Computed values

formula & space group & system & functional & result \\
\hline
Cd2Hg3Te5 & #160 & biaxially strained by -2% in the (0001) plane & DFT (PBEsol) & lowest zone-center optical phonon frequency (negative if imaginary) 16.27 1/cm \\
Ga2GeSe & I-42d & (101) surface, ending in half a plane of Ga over Ge, from the bulk band edges & r2SCAN meta-GGA & surface IP 4.88 eV \\
MgB12C2 & #6 & - & r2SCAN meta-GGA & density 2.48 g/cc; energy relative to competing phases 21 meV per atom; cohesive energy Ec 6.25 eV per atom \\
thorium tritelluride (ThTe3) & #63 & - & HSE06 hybrid DFT & calculated VBM–CBM gap 0.76 eV \\